Computed values

- 3R-tungsten disulfide, S interstitial migration, path: the easiest that leads in all three directions: r2SCAN+rVV10 on a learned potential's paths energy barrier for 3D migration 4.10 eV